DFT results

TiMoB2 (Pmc2_1, #26) by r2SCAN => ε″ (interband, 0.5 eV) 49, ε″ (interband, 0.75 eV) 52, ε″ (interband, 1 eV) 44, ε″ (interband, 1.25 eV) 32, ε″ (interband, 1.5 eV) 30, ε″ (interband, 2 eV) 24
CrVF7 (C2, #5) by r²SCAN+U+rVV10 => cell volume per atom 11.6 Å^3/atom
orthorhombic MgSnN2 by r2SCAN => one-dimensional rms displacement of Mg atoms at 298 K 0.074 Å, one-dimensional rms displacement of Sn atoms at 298 K 0.063 Å, one-dimensional rms displacement of N atoms at 298 K 0.072 Å
Ti6Ga2P (P-62m, #189) by r2SCAN => density ρ 5.32 g cm⁻³, energy above the convex hull of competing phases -10 meV/atom, cohesive energy of the solid 4.85 eV per atom, electronic DOS g(EF) 0.68 per eV per atom
Y4CoIn (C2/c, #15) by r2SCAN => n(Y 4d) per atom summed over filled states 2.0, DOS-weighted average of E − EF over occupied Y 4d states -1.43 eV, n(Co 3d) per atom summed over filled states 7.9, DOS-weighted average of E − EF over occupied Co 3d states -1.92 eV, n(In 5s) per atom summed over filled states 1.2, DOS-weighted average of E − EF over occupied In 5s states -5.67 eV
Li4BaSrCaSi2N6 (C2, #5) by r2SCAN => cell volume per atom 12.2 Å^3/atom
YNbFe4 (F-43m, #216) by r2SCAN => logarithmic volume derivative of the magnetic moment 1.11, bulk modulus under hydrostatic loading 119 GPa
FeB12H12 (P-1, #2) by r²SCAN+rVV10 => cell volume per atom 9.0 Å^3/atom
C10H12CdN4O4 (P-1, #2), hydrogen vacancy, 2i Wyckoff site with reduced coordinates (0.32, 0.55, 0.2) by DD-RSH-CAM => transition level ε(0/+) measured from the VBM 3.65 eV, transition level ε(0/+) measured down from the CBM 3.11 eV, transition level ε(-/0) measured from the VBM 3.97 eV, transition level ε(-/0) measured down from the CBM 2.79 eV
SnV4Te8 (F-43m) by r²SCAN+rVV10 => mean Sn Bader volume 26.2 Å³, mean V Bader volume 12.2 Å³, mean Te Bader volume 35.6 Å³
In2BiSbTe4 (P2/m) by LDA => minimum optical phonon frequency ω_min at the Γ point (imaginary modes negative) 35.60 1/cm
Ru2Si3 (I4/mmm, #139), at the lattice parameters of Ru2Al3 by HSE06 (remark: doubtful: a missing or small moment may come from starting with too little spin, or none) => minimum optical phonon frequency ω_min at the Γ point (imaginary modes negative) -64.98 1/cm
Na2SeO4 (Fddd, #70), positive charge carriers (holes) by r²SCAN + SOC (remark: The holes are so heavy that they may hop rather than move in bands, which the calculation assumes) => maximum S²σ/τ at 300 K 14 ×10¹⁰ W/(m K² s), maximum S²σ/τ at 600 K 16 ×10¹⁰ W/(m K² s), maximum S²σ/τ at 900 K 16 ×10¹⁰ W/(m K² s)
4H-ZnS by r2SCAN => thermal expansion contribution to the band gap temperature coefficient at 300 K -0.09 meV/K, lattice expansion contribution to the zero-point renormalization of the band gap -26 meV, thermal expansion (TE) correction to the static-lattice bandgap at 300 K -40 meV
TlScS2 (P6_3/mmc, #194), positive charge carriers (holes) by r²SCAN + SOC (remark: The undoped crystal's own electrons and holes change the coefficient by 10 μV/K or more up to 10¹⁸ per cm³ at 900 K, and the second set's often at heavier doping and lower temperature too. Those values hang on the gap, and on giving electrons and holes the same relaxation time. r2SCAN usually makes a gap too narrow. HSE06 gives these bands a gap of 1.27 eV) => maximum S²σ/τ at 300 K 3.5 ×10¹⁰ W/(m K² s), maximum S²σ/τ at 600 K 9.0 ×10¹⁰ W/(m K² s)
amorphous B68Y17Si15 oxide by r²SCAN+rVV10 (remark: a learned potential made the glass) => electronic contribution to the dielectric constant 2.56, static dielectric constant (electronic + ionic) 6.17